Simulation summary

r2SCAN+rVV10 run on InSbSe₄ (No. 10) finished: phonon mean free path at 50% cumulative lattice thermal conductivity at room temperature (BTE, r2SCAN) = 28.2 nm, four-phonon scattering fraction for heat-carrying modes at room temperature from the Boltzmann transport equation with r2SCAN = 6.0 %